First-principles data

[PET-OMat-S (machine-learned potential)] Cu2ClI in R-3m: cell volume (hexagonal axes) = 241.3 Å³, number of formula units Z = 3, volume per atom = 20.10 Å³
[MACE-MPA-0 (machine-learned potential)] RbO3Cl in R3m (remark: doubtful: it relaxed to a cell whose proportions differ from the given one's by over 8%): volume of the unit cell (hexagonal axes, Z = 3) = 298.8 Å³
[SevenNet-l3i5 (machine-learned potential)] MnCo2Sn3 in Cmmm: cell volume V (12 atoms) = 214.0 Å³, volume per atom = 17.83 Å³
[DFT (r2SCAN)] dicopper antimonide in I4/mmm: unit cell volume (Z = 4) = 193.3 Å³
[DFT (r2SCAN)] Sc3B4O in Imm2: volume of the unit cell = 183.4 Å³, number of formula units Z = 2
[rVV10] HfSnZrSe5Te in Cm: cell volume = 499.2 Å³, number of atoms in the cell = 18
[DFT-LDA] hexagonal CsMgCl3 in P63/mmc: unit-cell volume (Z = 2) = 248.9 Å³
[DFT (PBEsol)] rubidium aluminium molybdate in P-3m1: volume of the unit cell (12 atoms) = 201.0 Å³